Calculated properties

We ran r²SCAN+U+rVV10 on Cs₃CoCl₇ [P2₁/c] and found that its cobalt electric field gradient (Vzz) is 12.5 ×10²¹ V/m², its EFG asymmetry (Co) is 0.14, its unsigned quadrupole coupling constant (QCC) of Co is 127 MHz and its Co NQR frequency ν_NQR (highest line) is 27.1 MHz.
When Hf2TiNiIr2Al3 [Amm2] is calculated with DFT (r2SCAN), the titanium electric field gradient (Vzz) is 3.73 ×10²¹ V/m² and the EFG asymmetry (Ti) is 0.26.
We ran r²SCAN+rVV10 on La₃SiN [P4/mbm] and found that its silicon electric field gradient (Vzz) is 2.67 ×10²¹ V/m², its EFG asymmetry (Si) is 0.12, its nitrogen electric field gradient (Vzz) is 0.69 ×10²¹ V/m², its EFG asymmetry (N) is 0.00, its unsigned quadrupole coupling constant (QCC) of N is 0.342 MHz and its N NQR frequency ν_NQR (highest line) is 0.256 MHz.
We ran r²SCAN+rVV10 on Fr5CuBi2 [R-3m] and found that its copper electric field gradient (Vzz) is -6.77 ×10²¹ V/m², its EFG asymmetry (Cu) is 0.00, its unsigned quadrupole coupling constant (QCC) of Cu is 36.0 MHz, its Cu NQR frequency ν_NQR (highest line) is 18.0 MHz, its bismuth electric field gradient (Vzz) is 2.14 ×10²¹ V/m² and its EFG asymmetry (Bi) is 0.00.
When ZrNiPd [C2/m] is calculated with DFT (r2SCAN), the zirconium electric field gradient (Vzz) is -0.98 ×10²¹ V/m², the EFG asymmetry (Zr) is 0.26, the unsigned quadrupole coupling constant (QCC) of Zr is 4.18 MHz, the Zr NQR frequency ν_NQR (highest line) is 1.24 MHz, the nickel electric field gradient (Vzz) is -5.92 ×10²¹ V/m² and the EFG asymmetry (Ni) is 0.32.
When La₆Co₂Rh [P3̄1m] is calculated with r²SCAN+rVV10, the lanthanum electric field gradient (Vzz) is 2.89 ×10²¹ V/m², the EFG asymmetry (La) is 0.41, the unsigned quadrupole coupling constant (QCC) of La is 14.4 MHz, the La NQR frequency ν_NQR (highest line) is 3.04 MHz, the cobalt electric field gradient (Vzz) is -0.02 ×10²¹ V/m² and the rhodium electric field gradient (Vzz) is -1.97 ×10²¹ V/m².
We ran DFT (r2SCAN) on CrMn₃Rh₁₂ [P4/mmm] and found that its chromium electric field gradient (Vzz) is -0.59 ×10²¹ V/m², its EFG asymmetry (Cr) is 0.00, its unsigned quadrupole coupling constant (QCC) of Cr is 2.15 MHz and its Cr NQR frequency ν_NQR (highest line) is 1.07 MHz.
When C₁₀H₈Br₂HgN₂S₂ [C2/c] is calculated with r²SCAN+rVV10, the nitrogen electric field gradient (Vzz) is -6.76 ×10²¹ V/m², the unsigned quadrupole coupling constant (QCC) of N is 3.34 MHz, the N NQR frequency ν_NQR (highest line) is 2.64 MHz, the sulfur electric field gradient (Vzz) is -24.8 ×10²¹ V/m² and the EFG asymmetry (S) is 0.79.